Calculated properties

CdSiAsP (Cc) by DFT-r2SCAN → elastic constant (C46) -0.4 GPa
In2Al (I4/mcm) by DFT-r2SCAN → elastic constant (C11) 63.9 GPa, elastic constant (C12) 44.6 GPa, elastic constant (C13) 42.3 GPa, elastic constant (C33) 67.0 GPa, elastic constant (C44) 6.6 GPa, elastic constant (C66) 9.5 GPa
Zn2P2S7 (C2) by DFT-r2SCAN → elastic constant (C44) 15.9 GPa, elastic constant (C55) 16.5 GPa, elastic constant (C66) 27.6 GPa, elastic constant (C15) -7.1 GPa, elastic constant (C25) 7.5 GPa, elastic constant (C35) 16.6 GPa
Ru2P (P-62m) by DFT-r2SCAN (remark: elastically unstable) → elastic constant (C11) 250 GPa, elastic constant (C12) 412 GPa, elastic constant (C13) 165 GPa, elastic constant (C33) 373 GPa, elastic constant (C44) 130 GPa
HfSbAs (P4/nmm) by DFT-r2SCAN → elastic constant (C11) 167 GPa, elastic constant (C12) 86.9 GPa, elastic constant (C13) 58.7 GPa, elastic constant (C33) 214 GPa, elastic constant (C44) 34.0 GPa, elastic constant (C66) 83.8 GPa
Ti3VRu4 (Pmmm) by DFT-r2SCAN → elastic constant (C44) 144 GPa, elastic constant (C55) 94.7 GPa, elastic constant (C66) 96.0 GPa
La8CoPd2 (C2/m) by DFT-r2SCAN → elastic constant (C44) 18.8 GPa, elastic constant (C55) 15.6 GPa, elastic constant (C66) 10.1 GPa, elastic constant (C15) -3.0 GPa, elastic constant (C25) -1.9 GPa, elastic constant (C35) 2.3 GPa
Ti4MnRh3 (P4/mmm) by DFT-r2SCAN → elastic constant (C11) 325 GPa, elastic constant (C12) 118 GPa, elastic constant (C13) 177 GPa, elastic constant (C33) 254 GPa, elastic constant (C44) 63.0 GPa, elastic constant (C66) 61.6 GPa
SnHPO4 (P2_1/c) by r2SCAN+rVV10 → elastic constant (C44) 11.6 GPa, elastic constant (C55) 26.3 GPa, elastic constant (C66) 11.1 GPa, elastic constant (C15) 11.7 GPa, elastic constant (C25) 1.2 GPa, elastic constant (C35) 2.5 GPa
C20H28N4NiO14 (P-1) by r2SCAN+rVV10 → elastic constant (C11) 28.8 GPa, elastic constant (C12) 22.5 GPa, elastic constant (C13) 16.0 GPa, elastic constant (C22) 70.9 GPa, elastic constant (C23) 23.0 GPa, elastic constant (C33) 46.6 GPa
V(SeO3)2 (P2_1/c) by r2SCAN+U → elastic constant (C44) 52.3 GPa, elastic constant (C55) 31.8 GPa, elastic constant (C66) 16.1 GPa, elastic constant (C15) 4.5 GPa, elastic constant (C25) 3.9 GPa, elastic constant (C35) 5.0 GPa
Na2Zn2TeO6 (C2/m) by DFT-r2SCAN → elastic constant (C46) -2.6 GPa
Sc3Cu2Ga3 (Cmcm) by DFT-r2SCAN → elastic constant (C11) 183 GPa, elastic constant (C12) 59.7 GPa, elastic constant (C13) 65.0 GPa, elastic constant (C22) 168 GPa, elastic constant (C23) 61.7 GPa, elastic constant (C33) 164 GPa
PtAg2Au (R-3m) by DFT-r2SCAN → elastic constant (C11) 242 GPa, elastic constant (C12) 125 GPa, elastic constant (C13) 108 GPa, elastic constant (C33) 221 GPa, elastic constant (C44) 28.1 GPa, elastic constant (C14) 13.3 GPa
Ca(SCN)2 (C2/c) by DFT-r2SCAN → elastic constant (C11) 39.3 GPa, elastic constant (C12) 29.2 GPa, elastic constant (C13) 20.5 GPa, elastic constant (C22) 61.6 GPa, elastic constant (C23) 25.6 GPa, elastic constant (C33) 64.4 GPa
SrBiO2(NO3) (Cm) by DFT-r2SCAN → elastic constant (C44) 19.6 GPa, elastic constant (C55) 17.1 GPa, elastic constant (C66) 19.5 GPa, elastic constant (C15) -3.5 GPa, elastic constant (C25) 0.1 GPa, elastic constant (C35) 1.6 GPa